| Compound | Space group | Functional | Result |
|---|---|---|---|
| Sn5MgO6 | P4mm, #99 | DFT (LDA) | unit cell volume 200.6 Å³; number of atoms in the cell 12; volume per atom 16.72 Å³ |
| CoRh2Zn | Fm-3m, #225 | DFT-r2SCAN | unit cell volume (16 atoms) 210.9 Å³ |
| SrCoGa6 | P4/mmm | DFT-r2SCAN | cell volume 145.7 Å³; number of atoms in the cell 8; volume per atom 18.21 Å³ |
| Fr2PI5 | I4mm, #107 | BEEF-vdW | unit cell volume 869.1 Å³; number of atoms in the cell 16 |
| LaZr4Ru3Sn | P4/nmm | DFT-r2SCAN | conventional cell volume 386.8 Å³; number of formula units Z 2 |
| Cu3NbSe2S2 | Cmm2, #35 | PET-MAD-S 1.6 (machine-learned potential) | unit cell volume 347.9 Å³; number of atoms in the cell 16 |
| Zr2Sn | P63/mmc | WC | unit cell volume 129.9 Å³; number of formula units Z 2; volume per atom 21.64 Å³ |
| double perovskite tricalcium tungstate | - | optB86b-vdW | unit cell volume (20 atoms) 256.4 Å³ |
| Ge2MoN4 | P21/m, #11 | DFT-r2SCAN | conventional cell volume 181.4 Å³; number of atoms in the cell 14 |
| Ag3O2 | R-3m, #166 | DFT-r2SCAN | cell volume V (hexagonal axes) 247.3 Å³; number of atoms in the cell 15; volume per atom 16.49 Å³ |
| CuAu2O4 | I41/a, #88 | r²SCAN+U+rVV10 | unit cell volume 330.4 Å³; number of formula units Z 4 |
| Zr4InC2S | P-6m2, #187 | r²SCAN+D3(BJ) | cell volume V 133.9 Å³; number of formula units Z 1 |
| BaCaZrF8 | C2/c, #15 | DFT-HSE06 | cell volume (44 atoms) 599.7 Å³; volume per atom 13.63 Å³ |
| Ra2ThO4 | Pbam, #55 | DFT-HSE06 | conventional cell volume 284.8 Å³; number of atoms in the cell 14 |
| NaAlSnS4 | I-4, #82 | SevenNet-l3i5 (machine-learned potential) | volume of the unit cell (Z = 2) 377.5 Å³; volume per atom 26.96 Å³ |
| gallium(III) chloride (GaCl3) | P-1, #2 | rVV10 | cell volume V 227.3 Å³; number of formula units Z 2 |
| Y2PtAg | Amm2, #38 | DFT-r2SCAN | unit cell volume 185.6 Å³; number of atoms in the cell 8 |
| Sc3S2 | R-3m, #166 | DFT-r2SCAN | unit-cell volume (hexagonal axes) 293.2 Å³; number of atoms in the cell 15; volume per atom 19.55 Å³ |
| NaInS2 | R-3m, #166 | DFT-r2SCAN | volume of the unit cell (hexagonal axes, 12 atoms) 252.4 Å³ |
| MoPtGe | P21/m, #11 | PET-OMat-S (machine-learned potential) | unit-cell volume 94.44 Å³; number of formula units Z 2 |
| LaYSb | P4/nmm, #129 | r²SCAN+rVV10 | cell volume V (6 atoms) 186.4 Å³ |
| MnP-type PtGe | Pnma | r²SCAN+rVV10 | unit cell volume 129.8 Å³; number of atoms in the cell 8 |
| S | I4/mmm | BEEF-vdW | volume of the unit cell 101.7 Å³; number of atoms in the cell 4 |
| Bi2MoO6 | P21/c | DFT-r2SCAN | unit cell volume (144 atoms) 2184 Å³; volume per atom 15.17 Å³ |
| LiRbNa2S2 | P4mm, #99 | WC | unit cell volume 148.4 Å³; number of atoms in the cell 6 |
| NiPdPb3 | Pnma, #62 | DFT-PBEsol | volume of the unit cell 443.0 Å³; number of atoms in the cell 20; volume per atom 22.15 Å³ |
| tungsten monophosphide (WP) | I41md, #109 | DFT-r2SCAN | cell volume (Z = 20) 590.0 Å³; volume per atom 14.75 Å³ |
| TaNbSe5 | Amm2, #38 | PET-OMat-S (machine-learned potential) | conventional cell volume (Z = 2) 406.2 Å³ |
| Ba2ScAlO5 | Imma | MACE-MPA-0 (machine-learned potential) | volume of the conventional unit cell 554.4 Å³; number of formula units Z 4 |
| Te2As2Se | C2/m | SCAN+rVV10 | unit-cell volume (Z = 2) 264.6 Å³; volume per atom 26.46 Å³ |
| Hf3Co6B3Si2Ge | Fmm2, #42 | r²SCAN+rVV10+SOC | volume of the conventional unit cell (60 atoms) 694.5 Å³ |
| Ba3CS | R3m, #160 | DFT-r2SCAN | unit cell volume (hexagonal axes) 1787 Å³; number of formula units Z 9 |